Computed values

With GAM, we obtain for Au3In3S3Te2Se (Cm) (remark: doubtful: this method may have relaxed the cell to another structure than the given one) a formation energy of -0.16 eV atom⁻¹.

With r2SCAN, we obtain for iron gallium oxide (Fe9Ga7O24) (P1) a formation energy of -1.84 eV atom⁻¹.

With PBEsol, we obtain for intermetallic VRuRhPt (Pmmm) a formation energy of -0.38 eV atom⁻¹.

Calculations on Pt6AuAl (P4/mmm) with r2SCAN yield a formation energy of -0.33 eV atom⁻¹.